formula & symmetry & functional & remark & result \\
\hline
PaCrCl$_6$ & C2/m, monoclinic & r2SCAN+U+rVV10 & - & conventional cell volume (16 atoms) 430.9 Å³ \\
SnHfS$_4$ & C2/m, monoclinic & PBE+D3(BJ) & - & cell volume 267.8 Å³; number of atoms in the cell 12 \\
In$_2$NSb & R3m, rhombohedral & PET-OMAD-S (machine-learned potential) & - & volume of the unit cell (hexagonal axes) 283.9 Å³; number of atoms in the cell 12; volume per atom 23.66 Å³ \\
Sn$_2$SrGe$_2$ & P$\bar{3}$m1, trigonal & WC & - & unit-cell volume (Z = 1) 138.2 Å³; volume per atom 27.65 Å³ \\
NiWTi$_2$ & P4/mmm, tetragonal & MACE-MPA-0 (machine-learned potential) & - & volume of the conventional unit cell (4 atoms) 59.43 Å³; volume per atom 14.86 Å³ \\
HfRuNiSi2 & I-4m2 & PBE & - & conventional cell volume 145.4 Å³; number of formula units Z 2 \\
Co$_4$Pt$_3$Ni & C222, orthorhombic & HSE06 & doubtful: the cell isn't fully relaxed & volume of the conventional unit cell 217.7 Å³; number of formula units Z 2 \\
CoMo & Pm$\bar{3}$m, cubic & RPBE & - & unit cell volume (Z = 1) 27.64 Å³ \\
InAu$_4$Mg$_5$ & P4/mmm, tetragonal & r²SCAN & - & cell volume V (Z = 1) 185.6 Å³; volume per atom 18.56 Å³ \\
InAgSO & P2/m, monoclinic & HSE06 & - & volume of the conventional unit cell (8 atoms) 142.2 Å³ \\
CuPdHfGe$_2$ & I$\bar{4}$m2, tetragonal & SevenNet-l3i5 (machine-learned potential) & - & volume of the conventional unit cell 163.6 Å³; number of formula units Z 2 \\
Sb$_2$O$_3$ & Fd$\bar{3}$m, cubic & vdW-DF-cx & - & volume of the unit cell 1351 Å³; number of atoms in the cell 80 \\
Mn$_4$NbZr & R3m, rhombohedral & r2SCAN+rVV10 & - & cell volume V (hexagonal axes) 278.5 Å³; number of atoms in the cell 18 \\
CuPt-ordered Ga$_2$PAs & - & r²SCAN & - & volume of the conventional unit cell (hexagonal axes, 12 atoms) 257.6 Å³ \\
TaMo$_2$WTe$_8$ & Pm, monoclinic & rev-vdW-DF2 & - & volume of the unit cell 316.4 Å³; number of formula units Z 1 \\
GaCu$_2$Ir & P4/mmm, tetragonal & r²SCAN & - & unit cell volume (Z = 1) 51.20 Å³ \\